At the hybrid DFT (HSE06) level, Ni5Te2O12 [No. 5] shows a computed direct band gap of 1.79 eV and a computed band gap with SOC of 1.75 eV.
According to hybrid DFT (HSE06), VCaF7 [No. 11] has a computed direct band gap of 4.42 eV and a computed band gap with SOC of 4.42 eV.